First-principles data

Within PET-MAD-S 1.6 (machine-learned potential), monoclinic ordered Hf0.5Ti0.5O2 (P2/c, #13) is found to have a unit-cell volume of 152.4 Å³ and a number of atoms in the cell of 12.

monoclinic Ba7GdZr2Ti6O23N (Cm, #8) was studied in r2SCAN, where its unit cell volume equals 1078 Å³ and its number of atoms in the cell equals 80.

Within LDA, rhombohedral In2PSb (R3m, #160) is found to have a conventional cell volume (hexagonal axes) of 353.1 Å³, a number of formula units Z of 3 and a volume per atom of 29.43 Å³.

Within r2SCAN+rVV10, tetragonal KGaSe2 (I4/mcm, #140) is found to have a cell volume V of 409.0 Å³ and a number of formula units Z of 4.